Computed values

compound & space group & case & functional & remark & result \\
\hline
Ba2V2Se2OF2 & I4/mmm & - & GAM & not the ground state & spin polarisation near the Fermi level 99.53 %; maximum site-projected spin moment 2.675 μB \\
Hf5Fe4Ga & P4/mmm & - & LDA & doubtful & spin polarisation near the Fermi level 21.61 % \\
InVF6 & Fm-3m & - & TPSS & - & spin polarisation near the Fermi level 100 %; maximum site-projected spin moment 1.843 μB \\
ZnV2O4 & I41/amd & Mn at the vanadium position (Mn_{V}), 1 in 8 & r2SCAN & - & spin polarisation near the Fermi level -6.71 %; total spin magnetic moment of the cell 2.068 μB; maximum site-projected spin moment 3.464 μB \\
Fe4Co3 & R-3m & (0001) surface plane, 5.7 Å film & r2SCAN & doubtful & spin polarisation near the Fermi level -6.42 % \\